Computed values

Within HSE06 with spin–orbit coupling, free holes in triclinic NbS3 is found to have a thermopower at 600 K for a doping level of 1e+18 cm⁻³ of 743 μV K⁻¹, a thermopower at 600 K for a doping level of 1e+19 cm⁻³ of 545 μV K⁻¹, a thermopower at 600 K for a doping level of 1e+20 cm⁻³ of 347 μV K⁻¹ and a thermopower at 600 K for a doping level of 1e+21 cm⁻³ of 152 μV K⁻¹. Within HSE06 with spin–orbit coupling, conduction electrons in As2P [C2/m, monoclinic] is found to have a thermopower at 600 K for a doping level of 1e+18 cm⁻³ of -593 μV K⁻¹, a thermopower at 600 K for a doping level of 1e+19 cm⁻³ of -397 μV K⁻¹, a thermopower at 600 K for a doping level of 1e+20 cm⁻³ of -216 μV K⁻¹ and a thermopower at 600 K for a doping level of 1e+21 cm⁻³ of -79 μV K⁻¹. Within HSE06 with spin–orbit coupling, free holes in TiSc2O5 [Cmc21, orthorhombic] is found to have a thermopower at 600 K for a doping level of 1e+18 cm⁻³ of 727 μV K⁻¹, a thermopower at 600 K for a doping level of 1e+19 cm⁻³ of 529 μV K⁻¹, a thermopower at 600 K for a doping level of 1e+20 cm⁻³ of 334 μV K⁻¹ and a thermopower at 600 K for a doping level of 1e+21 cm⁻³ of 163 μV K⁻¹. Conduction electrons in epsilon-HfH2 was studied in r²SCAN with spin–orbit coupling (remark: The undoped crystal's own electrons and holes change the coefficient by 10 μV/K or more up to 10²¹ per cm³ at 300 K, up to 10²¹ at 600 K and up to 10²¹ at 900 K, and the second set's often at heavier doping and lower temperature too. Those values hang on the overlap, and on giving electrons and holes the same relaxation time. r2SCAN can close a real gap. HSE06 gives these bands no gap), where its thermopower at 600 K for a doping level of 1e+18 cm⁻³ equals -10 μV K⁻¹, its thermopower at 600 K for a doping level of 1e+19 cm⁻³ equals -10 μV K⁻¹, its thermopower at 600 K for a doping level of 1e+20 cm⁻³ equals -11 μV K⁻¹ and its thermopower at 600 K for a doping level of 1e+21 cm⁻³ equals -14 μV K⁻¹. Within HSE06 with spin–orbit coupling, free holes in RhTeCl [C2/m, monoclinic] is found to have a thermopower at 600 K for a doping level of 1e+18 cm⁻³ of 724 μV K⁻¹, a thermopower at 600 K for a doping level of 1e+19 cm⁻³ of 526 μV K⁻¹, a thermopower at 600 K for a doping level of 1e+20 cm⁻³ of 331 μV K⁻¹ and a thermopower at 600 K for a doping level of 1e+21 cm⁻³ of 159 μV K⁻¹. Holes in CaGa2O4 [Ama2] was studied in r²SCAN with spin–orbit coupling, where its thermopower at 600 K for a doping level of 1e+18 cm⁻³ equals 656 μV K⁻¹, its thermopower at 600 K for a doping level of 1e+19 cm⁻³ equals 458 μV K⁻¹, its thermopower at 600 K for a doping level of 1e+20 cm⁻³ equals 265 μV K⁻¹ and its thermopower at 600 K for a doping level of 1e+21 cm⁻³ equals 103 μV K⁻¹. Free holes in ScBiO4 [Cmmm, orthorhombic] was studied in HSE06 with spin–orbit coupling, where its thermopower at 600 K for a doping level of 1e+18 cm⁻³ equals 656 μV K⁻¹, its thermopower at 600 K for a doping level of 1e+19 cm⁻³ equals 459 μV K⁻¹, its thermopower at 600 K for a doping level of 1e+20 cm⁻³ equals 265 μV K⁻¹ and its thermopower at 600 K for a doping level of 1e+21 cm⁻³ equals 107 μV K⁻¹. Conduction electrons in AlYCaO4 [I4mm, tetragonal] was studied in HSE06 with spin–orbit coupling, where its thermopower at 600 K for a doping level of 1e+18 cm⁻³ equals -514 μV K⁻¹, its thermopower at 600 K for a doping level of 1e+19 cm⁻³ equals -318 μV K⁻¹ and its thermopower at 600 K for a doping level of 1e+20 cm⁻³ equals -139 μV K⁻¹.